Calculated properties

| compound | space group | system | method | remark | result |
|---|---|---|---|---|---|
| IrRhBaSi₂ | I4̄m2, no. 119 | - | r²SCAN | - | shear modulus 57.0 GPa; Young's modulus 138 GPa; Poisson ratio 0.21; density 7.88 g/cm³; hydrostatic bulk modulus 67.7 GPa; universal anisotropy index 1.4 |
| C₁₅H₃₀InN₃O₃S₃ | P1̄, no. 2 | external pressure of 1.5 GPa | HSE12 | - | theoretical band gap 5.3 eV |
| Y3IrPtIn3 | P-6 | - | r²SCAN | - | energy of formation -0.9 eV per atom |
| Zn₃Hg | Pm3̄m, no. 221 | - | G₀W₀@r2SCAN | - | lifetime of electrons at 2 eV by G0W0 15.5 fs; inelastic mean free path of electrons at 2 eV by G0W0 24.8 nm; inelastic mean free path of electrons at 5 eV by G0W0 5.4 nm; lifetime of holes at 2 eV by G0W0 14.5 fs; inelastic mean free path of holes at 2 eV by G0W0 21.3 nm |
| Ge2TeS2 | Cc | - | r2SCAN with spin–orbit coupling | - | undoped Seebeck coefficient (best conducting, 900 K) -120 μV/K; undoped Seebeck coefficient (second, 900 K) 251 μV/K; undoped Seebeck coefficient (third, 900 K) -342 μV/K |
| NiCu₃ | R3̄m, no. 166 | - | EAM (force field) | without LO-TO splitting | top optical phonon 257 cm⁻¹ |
| tetragonal tungsten bronze Nb₅Ba₃O₁₅ | - | - | r²SCAN | has imaginary modes; without LO-TO splitting | top optical phonon 809 cm⁻¹ |
| A-La₂O₃ | - | pair made of the O vacancy and a Sr atom occupying a La lattice site (V_O–Sr_La) | r²SCAN | - | metastable transition level above valence band (-1/-2) 4.37 eV; metastable transition level above valence band (-2/-3) 4.27 eV |
| AlInCu₂S₄ | I4̄2m, no. 121 | - | r²SCAN | - | field gradient Vzz (S) 5.57 ×10²¹ V/m²; field gradient's asymmetry (S) 0.92; quadrupole coupling size (S) 9.35 MHz; highest NQR line (S) 5.30 MHz |
| PtLu | Cmcm, no. 63 | - | SevenNet-l3i5 (machine-learned potential) | - | lowest optical phonon at the zone centre (negative if imaginary) 58.01 cm⁻¹ |
| Fe(111) (Im3̄m) on top of CdS(101̄0) (P6₃mc) | - | - | r2SCAN+rVV10 | - | shortest distance across 2.23 Å; interface dipole -0.98 eV |
| Zr₆NO | P3̄1c, no. 163 | neutral N vacancy (V_N), 32-atom supercell, elemental reference states | HSE06 | doubtful: it includes the strain energy of another functional's geometry | defect formation energy 4.0 eV |
| Pt₂Ca₂AsP | Pmc2₁, no. 26 | - | r²SCAN | - | states at Fermi level with spin-orbit coupling 0.09 per eV per atom |
| CuLaOTe | P4/nmm, no. 129 | (101) slab, terminated by La over CuO, from the bulk band edges | HSE06 | - | surface ionization energy 3.2 eV |
| KAs₄O₆Cl | P6/mmm, no. 191 | - | r2SCAN+rVV10 | - | energy above hull 0.0 meV/atom; cohesive energy 4.11 eV/atom; density 3.76 g/cm³ |
| AlScB₂N₄ | Pm, no. 6 | - | LDA | - | hole mass (harmonic mean over directions) 1.228 m_e |
| CdS(110) (F4̄3m) deposited on KBr(110) (Fm3̄m) | - | - | r2SCAN+rVV10 with HSE06 band edges | - | valence offset (film less substrate) 1.19 eV; conduction offset (film less substrate) -2.21 eV |
| InGeNbO6 | P42nm | - | r²SCAN | - | mean Bader basin volume (In) 11.3 Å³; mean Bader basin volume (Ge) 6.1 Å³; mean Bader basin volume (Nb) 9.0 Å³; mean Bader basin volume (O) 12.5 Å³ |
| SnS | P3m1, no. 156 | - | r2SCAN+rVV10 | - | electrons per atom (filled shells, Sn 5s) 1.8; band centre from the valence band top (filled shells, Sn 5s) -6.08 eV; electrons per atom (filled shells, Sn 5p) 1.8; electrons per atom (filled shells, S 3p) 4.5; band centre from the valence band top (filled shells, S 3p) -3.60 eV |
| UScBiO₆ | P3̄1c, no. 163 | - | HSE06 | - | theoretical band gap 3.1 eV |
| Sn₃Cu₂Ni | Cmmm, no. 65 | - | r²SCAN | - | volume 18 Å³ per atom |
| V₄SnO₁₂ | P1̄, no. 2 | - | r²SCAN | - | net moment 0.0 μB per atom |
| Ta₂HfSb | Cmcm, no. 63 | - | PBEsol | - | energy of formation -0.3 eV per atom |
| Mg₂Ba₃ | P4/mmm, no. 123 | - | r²SCAN | - | shear modulus 9.1 GPa; Young's modulus 22.2 GPa; Poisson ratio 0.22; density 3.24 g/cm³; hydrostatic bulk modulus 13.2 GPa; universal anisotropy index 0.73 |
| NiBr₂(0001) (R3̄m) on top of BaF₂(111) (Fm3̄m) | - | - | r2SCAN+rVV10 | - | work of separation 0.210 J/m²; shortest distance across 3.17 Å; interface dipole 0.0961 eV |
| TiS3 | P21/m | (10-1) surface, ending in half a plane of S over Ti, half a plane of S and S | r2SCAN+rVV10 | - | outer atoms move out from slab middle (S) -0.04 Å |
| Ni₄NdB | P6/mmm, no. 191 | - | r²SCAN | - | reflectance (450 nm) 55 %; reflectance (550 nm) 61 %; reflectance (633 nm) 63 %; reflectance (650 nm) 63 % |
| UK₂Sb₂Se₆ | C2/m, no. 12 | - | r2SCAN+rVV10 | - | hole mass (along b) 1.0 m_e; hole mass (along a) 3.0 m_e |
| Lu₂Ba₃O₇ | I4/mmm, no. 139 | - | HSE06 | - | theoretical gap of one spin 5.70 eV |
| Ag2BeGeS4 | I-4 | - | r2SCAN shifted to the HSE06 gap | - | refractive index at 589 nm (across c) 2.66; refractive index at 589 nm (along c) 2.60 |
| TiAg₂I₆O₁₈ | R3̄, no. 148 | - | r2SCAN with spin–orbit coupling | - | valence spin splitting 0.00 meV; valence spin splitting coefficient α 0.00 eV Å; conduction spin splitting 0.00 meV; conduction spin splitting coefficient α 0.00 eV Å |
| GaCu₃Sr₄ | Pmm2, no. 25 | - | r²SCAN | - | volume 29 Å³ per atom |